Computed values

Within HSE06 hybrid DFT, c-TiS2 is found to have a calculated smallest direct gap of 0.220 eV. Within r²SCAN+U+rVV10, (NH4)2Mn3(P2O7)2·2H2O in P21/c is found to have a shear modulus of 22.1 GPa, a Young's modulus of 58.6 GPa, a Poisson ratio of 0.33, a density of 2.71 g/cm³, a hydrostatic bulk modulus of 56.1 GPa and a universal anisotropy index of 0.88. Within r2SCAN meta-GGA, a (001)-oriented slab of Au2Sr3Ge2 (about 14 Å thick (on the ordered crystal's own axes)) is found to have a density of states within about 0.2 eV of the Fermi level of 0.790 states/eV per atom. Within r2SCAN meta-GGA, pyrochlore Ti2Sm2O7 is found to have an electronic permittivity of 5.50, a lowest optical vibration at Γ of -34 cm⁻¹ and a highest vibration at Γ, with the longitudinal shift of 758 cm⁻¹. C15H19NO4S in P21 was studied in r²SCAN+rVV10 shifted to the HSE06 gap, where its refractive index at long wavelengths equals 1.69, its electronic permittivity equals 2.85, its refractive index at 589 nm equals 1.72, its birefringence at long wavelengths equals 0.117, its birefringence at 589 nm equals 0.131 and its Abbe number equals 36. Within DFT-LDA, HgScAu2Si2 in P-6m2 is found to have a density of states within about 0.2 eV of the Fermi level of 0.313 states/eV per atom. a film of CuAl on ZnSe(001) was studied in r2SCAN meta-GGA, where its interface energy equals 0.93 J/m². Bi2TeO6 in P21/c was studied in r2SCAN meta-GGA, where its rms displacement at 298 K (Bi, a) equals 0.093 Å, its rms displacement at 298 K (Bi, b) equals 0.112 Å, its rms displacement at 298 K (Bi, c) equals 0.099 Å, its rms displacement at 298 K (Te, a) equals 0.075 Å, its rms displacement at 298 K (Te, b) equals 0.101 Å and its rms displacement at 298 K (Te, c) equals 0.090 Å. Within r2SCAN meta-GGA, C on Si's site next to Hf on Si's site in β-Si3N4 in P63/m (remark: some electrons of C_Si–Hf_Si(-4) may be the host's own; C_Si–Hf_Si(-4) may not be converged) is found to have a transition level above valence band (-3/-4) of 4.82 eV. Tl3UGe2Te6 in C2/m was studied in r²SCAN+rVV10, where its hole mass (along b) equals 0.82 m_e, its hole mass (at 18° from [101]) equals 0.97 m_e and its hole mass (at 13° from [10−1]) equals 1.2 m_e. Within r2SCAN meta-GGA, Co3Sc2Si4 in Cmce is found to have a mean Bader charge (Sc) of 1.54 e, a mean Bader charge (Co) of -0.76 e and a mean Bader charge (Si) of -0.20 e. Al2MgCaBa2F14 in C2/c was studied in r2SCAN meta-GGA, where its mean phonon frequency (Ba) equals 94 cm-1, its mean phonon frequency (Ca) equals 226 cm-1, its mean phonon frequency (Mg) equals 349 cm-1, its mean phonon frequency (Al) equals 469 cm-1 and its mean phonon frequency (F) equals 309 cm-1. paramontroseite VO2 in Pnma (+2.4% biaxial strain in the (010) plane, other dimensions held) was studied in HSE06 hybrid DFT, where its largest spin moment on one atom equals 0.897 μB, its energy relative to the unstrained cell equals 11.30 meV/atom and its mean in-plane stress, positive in tension equals 6.942 GPa. Al3GaAs3Sb in Cm (-1% biaxial strain in the (100) plane) was studied in DFT (PBEsol) (remark: without LO-TO splitting), where its highest zone-center phonon frequency equals 359 cm⁻¹. Ti2HfN2 in Immm was studied in r²SCAN+rVV10, where its width of the hyperbolic range of photon energy equals 0.00 eV, its chroma C* equals 2, its lightness L* equals 76, its redness a* equals 1, its yellowness b* equals -2 and its least plasma energy over polarisations equals 2.91 eV. Within HSE06 hybrid DFT, LaOF in P4/nmm (on the lattice of PrOF) is found to have a calculated band gap of 3.77 eV.